{"compound": "Zr3RhN", "space_group": "Cmcm", "method": "r2SCAN meta-GGA", "shear modulus [GPa]": 76.1, "Young's modulus [GPa]": 199, "Poisson ratio": 0.31, "density [g/cm³]": 7.70, "hydrostatic bulk modulus [GPa]": 171, "universal anisotropy index": 0.27}
{"compound": "Ca2Au3Sb", "space_group": "Fmmm", "method": "r2SCAN meta-GGA", "width of hyperbolic range [eV]": 0.07, "mean interband ε2 from 800 to 2500 nm": 24}
{"compound": "NiAlTeO6", "space_group": "P1", "method": "r2SCAN+U", "volume [Å³ per atom]": 10.6}
{"compound": "SrPd2SiP", "space_group": "I4mm", "method": "r2SCAN meta-GGA", "elastic constant (C11) [GPa]": 177, "elastic constant (C12) [GPa]": 57.3, "elastic constant (C13) [GPa]": 88.1, "elastic constant (C33) [GPa]": 175, "elastic constant (C44) [GPa]": 63.1, "elastic constant (C66) [GPa]": 36.2}
{"compound": "Rb3K3PuBr8", "space_group": "R-3m", "method": "r2SCAN+rVV10", "nearest neighbours (Pu–Br) [Å]": 3.03, "nearest neighbours (K–Br) [Å]": 3.27, "nearest neighbours (Rb–Br) [Å]": 3.40}
{"compound": "Rb3K2IrO6", "space_group": "C2/m", "method": "r2SCAN meta-GGA", "cohesive energy with spin-orbit coupling [eV/atom]": 3.60}
{"compound": "LuTiGe4", "space_group": "Amm2", "method": "DFT (PBEsol)", "remark": "doubtful: it relaxed to a cell whose proportions differ from the given one's by over 8%", "calculated band gap [eV]": 0.00}
{"compound": "Sr3CaV4O12", "space_group": "P2/m", "method": "r2SCAN+U", "electron density of states mass [m_e]": 1.8, "effective density of conduction states at 300 K [per cm³]": 6.2e+19, "distance to the next conduction band of its spin [eV]": 0.66, "hole mass [m_e]": 4.9, "hole density of states mass [m_e]": 10, "effective density of valence states at 300 K [per cm³]": 8.4e+20}
{"compound": "ScAl3", "space_group": "P63/mmc", "method": "r2SCAN meta-GGA", "electron phonon coupling lambda": 0.19, "three lowest branches share of lambda [%]": 12, "superconducting temperature [K]": 0.00, "superconducting temperature anisotropic [K]": 0.00, "Sommerfeld coefficient with phonon enhancement [mJ/(K² mol of formula units)]": 2.7, "states of both spins at Fermi level [per eV per atom]": 0.24}
{"compound": "6H-CdI2", "space_group": "P3m1", "method": "HSE06 hybrid DFT", "electronic permittivity": 4.71, "refractive index": 2.17, "birefringence": 0.175, "reflectance below the gap": 0.136, "electronic polarisability [Å³ per formula unit]": 14.2, "measured": "CdI2 (phase not stated): electronic permittivity 4.6 (in the basal plane, infrared reflectivity), refractive index 2.7 (at 600 nm), size of the birefringence 0.3 (single crystal, at 400 nm, approximate, uniaxial negative, near absorption threshold)"}
{"compound": "La3MgCu2", "space_group": "P4/mmm", "method": "r2SCAN meta-GGA", "interband ε2 (3 eV)": 8.0, "interband ε2 (5 eV)": 6.3}
{"compound": "K2SnH6", "space_group": "P-3m1", "method": "r2SCAN meta-GGA", "density [g/cm³]": 2.615, "mean distance to the nearest neighbour [Å]": 2.089, "lattice constant a [Å]": 5.692, "lattice constant c [Å]": 4.592, "mean distance from the Sn site to its 6 nearest neighbours [Å]": 1.870}